Computed values

Compound & Symmetry & Method & Result \\
\hline
LiLaCdSb$_{2}$ & Cmc2$_{1}$ & r2SCAN+rVV10 & total magnetic moment per atom 0.0 Bohr magnetons per atom \\
CuRhTeSe$_{3}$ & P2$_{1}$ & r2SCAN & calculated E$_{g}$ 0.0 eV \\